PbSe (100) [Fm3̄m]/Ag₂BaGeS₄ (001) [I4̄2m] interface by r2SCAN+rVV10 → ideal work of separation (W_sep) 0.39 J/m2, closest atomic contact across the interface 2.95 Å, interfacial dipole shift -0.34 eV
ZnO (101̄0) [P6₃mc]/Ga₂O₃ (101̄1) [R3̄c] interface, fit 3 by r2SCAN+rVV10 → ideal work of separation (W_sep) 1.75 J/m2, closest atomic contact across the interface 1.89 Å, interfacial dipole shift -1.29 eV
Pm-3n Nb3Au(110) on I-43m Pd16S7(110) by r2SCAN+rVV10 → ideal work of separation (W_sep) 4.58 J/m2, closest atomic contact across the interface 2.44 Å
Rh(001) on Ga2O3(010) (β-gallia structure) by r2SCAN+rVV10 (remark: this method failed a lab check: a work of adhesion's change between two substrates) → separation work 2.51 J/m2, metal–substrate work of adhesion Wa (not exceeding 2σ_metal) 2.51 J/m2, contact angle θ 101 °
CaF₂ (110) [Fm3̄m]/Ca₃SiO (100) [Pnma] interface by r2SCAN+rVV10 → ideal work of separation (W_sep) 1.14 J/m2, closest atomic contact across the interface 2.21 Å, interfacial dipole shift -0.790 eV
YSi₂ (101̄0) [P6/mmm]/TiTc (110) [Pm3̄m] interface by r2SCAN+rVV10 → ideal work of separation (W_sep) 3.66 J/m2, closest atomic contact across the interface 2.29 Å, contact potential difference Φ(film) − Φ(substrate) -0.03 eV
GaPO₄ (101̄0) [P3₁21]/ZnPtF₆ (011̄2) [R3̄] interface by r2SCAN+rVV10 → ideal work of separation (W_sep) 0.641 J/m2, closest atomic contact across the interface 1.92 Å, interfacial dipole shift -0.821 eV
Pm-3m TlCl(110) on P-3m1 SrMg2As2(0001) by r2SCAN+rVV10 → ideal work of separation (W_sep) 0.70 J/m2, closest atomic contact across the interface 2.46 Å, interfacial dipole shift -0.15 eV
P4/mcc TaTe4(100) on Fm-3m Cu(111) by r2SCAN+rVV10 → ideal work of separation (W_sep) 1.20 J/m2, closest atomic contact across the interface 2.51 Å, contact potential difference Φ(film) − Φ(substrate) -0.105 eV
CaAl₄O₇ (110) [C2/c]/KF (100) [Fm3̄m] interface by r2SCAN+rVV10 → ideal work of separation (W_sep) 1.17 J/m2, closest atomic contact across the interface 1.75 Å, interfacial dipole shift 2.51 eV
Pt3Sn(111) on Ga2O3(0001) (corundum structure) by r2SCAN+rVV10 (remark: this method failed a lab check: a work of adhesion's change between two substrates) → separation work 1.28 J/m2, metal–substrate work of adhesion Wa (not exceeding 2σ_metal) 1.28 J/m2, contact angle θ 104 °
Fm-3m CaF2(110) on P-4m2 AlInP2(100) [zincblende (110)] by r2SCAN+rVV10 → ideal work of separation (W_sep) 1.30 J/m2, closest atomic contact across the interface 1.80 Å, interfacial dipole shift -2.55 eV
LiH (100) [Fm3̄m]/BaO (100) [Fm3̄m] interface by r2SCAN+rVV10 → ideal work of separation (W_sep) 0.743 J/m2, closest atomic contact across the interface 1.97 Å, interfacial dipole shift 1.22 eV
SnO₂ (110) [P4₂/mnm]/SrGd₂O₄ (001) [Pnma] interface by r2SCAN+rVV10 → ideal work of separation (W_sep) 1.47 J/m2, closest atomic contact across the interface 1.98 Å, interfacial dipole shift 1.43 eV
GaN (112̄0) [P6₃mc]/TiP₂S₆ (100) [Fdd2] interface by r2SCAN+rVV10 → ideal work of separation (W_sep) 0.48 J/m2, closest atomic contact across the interface 1.67 Å, interfacial dipole shift -0.17 eV
F-43m ZnS(100) on Cmce Bi2TeO6(010) by r2SCAN+rVV10 → ideal work of separation (W_sep) 1.64 J/m2, closest atomic contact across the interface 2.00 Å, interfacial dipole shift 1.57 eV
BaTiF₆ (112̄0) [R3̄m]/ZnTe (110) [F4̄3m] interface by r2SCAN+rVV10 → ideal work of separation (W_sep) 0.143 J/m2, closest atomic contact across the interface 2.48 Å, interfacial dipole shift -0.124 eV
PtSn₂ (110) [Fm3̄m]/Gd₂O₃ (110) [Ia3̄] interface by r2SCAN+rVV10 (remark: this method failed a lab check: work of separation) → ideal work of separation (W_sep) 0.882 J/m2
HfO₂ (110) [Fm3̄m]/BiVO₄ (010) [C2/c] interface by r2SCAN+rVV10 → ideal work of separation (W_sep) 1.14 J/m2, closest atomic contact across the interface 2.13 Å, interfacial dipole shift -0.532 eV
TaN (101̄0) [P6̄2m]/Si₃N₄ (101̄0) [P6₃/m] interface by r2SCAN+rVV10 (remark: this method failed a lab check: work of separation) → ideal work of separation (W_sep) 4.25 J/m2
PbI₂ (0001) [P6₃mc] [4H polytype]/MgF₂ (101) [P4₂/mnm] interface, fit 2 by r2SCAN+rVV10 → ideal work of separation (W_sep) 0.162 J/m2, closest atomic contact across the interface 3.30 Å, interfacial dipole shift -0.190 eV
BaO (100) [Fm3̄m]/VFeSb (110) [F4̄3m] interface by r2SCAN+rVV10 → ideal work of separation (W_sep) 1.21 J/m2, closest atomic contact across the interface 1.76 Å, interfacial dipole shift -2.95 eV
P63/mmc Ti3Al(0001) on P4/nmm PbBrF(001) by r2SCAN+rVV10 (remark: this method failed a lab check: work of separation) → ideal work of separation (W_sep) 1.42 J/m2
Fm-3m Ag(100) on P41212 Ti5Si4(001) by r2SCAN+rVV10 → ideal work of separation (W_sep) 2.47 J/m2, closest atomic contact across the interface 2.52 Å, contact potential difference Φ(film) − Φ(substrate) 0.638 eV
NbPd₃ (001) [I4/mmm]/InGa₃N₄ (010) [Cm] [wurtzite (11-20)] interface by r2SCAN+rVV10 (remark: this method failed a lab check: work of separation) → ideal work of separation (W_sep) 4.03 J/m2
Y (0001) on C-terminated WC (0001) (tungsten carbide structure) by r2SCAN+rVV10 (remark: this method failed its lab check) → separation work 6.12 J/m2, metal–substrate work of adhesion Wa (not exceeding 2σ_metal) 2.42 J/m2, contact angle θ 0 °
Sr₂ZnN₂ (001) [I4/mmm]/HfSe₂ (0001) [P3̄m1] interface by r2SCAN+rVV10 → ideal work of separation (W_sep) 0.79 J/m2, closest atomic contact across the interface 3.13 Å, interfacial dipole shift -3.32 eV
Cd (0001) on Sc₂Si₂O₇ (111) (thortveitite structure) by r2SCAN+rVV10 (remark: this method failed a lab check: a work of adhesion's change between two substrates) → separation work 0.49 J/m2, metal–substrate work of adhesion Wa (not exceeding 2σ_metal) 0.49 J/m2, contact angle θ 86 °
Zr₂Ni (110) [I4/mcm]/Na₂O (111) [Fm3̄m] interface by r2SCAN+rVV10 (remark: this method failed a lab check: work of separation) → ideal work of separation (W_sep) 1.49 J/m2
Cs₂PtC₂ (101̄0) [P3̄m1]/SrCO₃ (100) [Pnma] interface by r2SCAN+rVV10 → ideal work of separation (W_sep) 0.21 J/m2, closest atomic contact across the interface 3.05 Å, interfacial dipole shift -0.29 eV
4H SiC (112̄0)/ZnSiN₂ (010) [Pna2₁] interface by r2SCAN+rVV10 → ideal work of separation (W_sep) 4.67 J/m2, closest atomic contact across the interface 1.77 Å, interfacial dipole shift 0.847 eV
Fm-3m NbN(100) on Cmce BaSiN2(010) by r2SCAN+rVV10 (remark: this method failed a lab check: work of separation) → ideal work of separation (W_sep) 0.632 J/m2